DFT results

crystal, space group, functional, result
ZrFe4Ga, F-43m, DFT (r2SCAN), unit cell volume 329.5 Å³; number of atoms in the cell 24; volume per atom 13.73 Å³
NaCl-type strontium oxide, -, DFT (r2SCAN), unit cell volume (8 atoms) 137.4 Å³; volume per atom 17.17 Å³
orthorhombic Ba2ZrGeO6, #38, DFT-PBEsol, unit cell volume 270.9 Å³; number of formula units Z 2
Sb(SeO3)2, R3, r²SCAN+rVV10, volume of the conventional unit cell (hexagonal axes) 402.0 Å³; number of atoms in the cell 27; volume per atom 14.89 Å³
monoclinic silica, #9, DFT-PBEsol, volume of the conventional unit cell 372.2 Å³; number of atoms in the cell 24
PdCoSn2, Pnnm, MACE-MPA-0 (machine-learned potential), unit-cell volume (Z = 2) 152.0 Å³
orthorhombic Pd3Hg4, #71, DFT-PBEsol, cell volume V (14 atoms) 248.9 Å³
tetragonal Ba2RuNbO6, #123, MACE-MPA-0 (machine-learned potential), cell volume (Z = 1) 140.4 Å³
monoclinic ordered Sb2S1.5Te1.5, #12, PBE+D3(BJ), unit cell volume 565.6 Å³; number of atoms in the cell 20; volume per atom 28.28 Å³
tetragonal BaLa2S4, #122, DFT (r2SCAN), unit cell volume 721.0 Å³; number of formula units Z 4
cubic perovskite potassium magnesium fluoride, -, SevenNet-0 (machine-learned potential), volume of the unit cell 66.65 Å³; number of formula units Z 1
SrTi2ZrO6, P4/mmm, DFT (r2SCAN), unit cell volume (10 atoms) 115.4 Å³
orthorhombic In3AlAs2Sb2, #35, SevenNet-l3i5 (machine-learned potential), volume of the unit cell 499.5 Å³; number of formula units Z 2
cubic Ti3ON3, #217, DFT (r2SCAN), cell volume V (Z = 8) 596.4 Å³
wurtzite gallium nitride, #186, DFT (LDA), cell volume (4 atoms) 44.66 Å³
orthorhombic WCoNiSi3, #25, HISS, volume of the unit cell (Z = 1) 79.53 Å³; volume per atom 13.26 Å³